Simulation summary

* CaIn4Bi2 (P21/c): r2SCAN+rVV10 formation energy -0.18 eV per atom
* monoclinic KIn3F4 (Pm, #6): MS0 formation energy -1.90 eV per atom
* monoclinic Ti2VC2 (C2/m, #12): r²SCAN formation energy -0.76 eV per atom
* monoclinic Ba3Zn2Sn3Pb (Cm, #8): PBEsol formation energy -0.55 eV per atom
* Zr2MnNi2 (Immm): r²SCAN formation energy -0.34 eV per atom
* orthorhombic TaNb7O20 (Immm, #71): r²SCAN formation energy -2.90 eV per atom
* trirutile CoTa2O6: PBEsol formation energy -2.40 eV per atom
* monoclinic NaLiCdGeS4 (Pc, #7): HSE06+D3 formation energy -0.94 eV per atom
* V2MnNi9 (P4/mmm): r²SCAN formation energy -0.20 eV per atom
* AgBi3As2Te2 (P-4m2): revTPSS (remark: doubtful: it includes the strain energy of another functional's geometry) formation energy 0.17 eV per atom
* K2MnBr4 (P21/m): r2SCAN+U+rVV10 formation energy -1.65 eV per atom
* HgPtAsO6 (P-31c): r²SCAN formation energy -0.78 eV per atom
* rhombohedral Zn3Al2S6 (R3, #146): r²SCAN formation energy -1.10 eV per atom
* GdScS3 (Pnma): LAK formation energy -2.25 eV per atom
* orthorhombic Cd3HgSSe3 (Amm2, #38): MACE-MPA-0 (machine-learned potential) formation energy -0.52 eV per atom
* orthorhombic Al6AsSb5 (Pmm2, #25): rMS-RPBEl formation energy -0.22 eV per atom
* CoZrF6 (R-3m): r2SCAN+U formation energy -3.40 eV per atom
* rhombohedral NiPd2Sn4 (R-3m, #166): r²SCAN formation energy -0.31 eV per atom
* orthorhombic Cs2TlBr3 (Immm, #71): PBEsol formation energy -1.55 eV per atom
* tetragonal BiFeO4 (I4_1md, #109): HSE06 formation energy -1.10 eV per atom
* Ti2Ga3Al3 (Pmmm): r²SCAN formation energy -0.38 eV per atom
* monoclinic La4AsSe2S (P2/m, #10): r2SCAN+rVV10 formation energy -2.24 eV per atom
* monoclinic MgCdHg2Te4 (Pm, #6): LDA formation energy -0.33 eV per atom
* YAg2SbS4 (P2/m): r²SCAN formation energy -0.86 eV per atom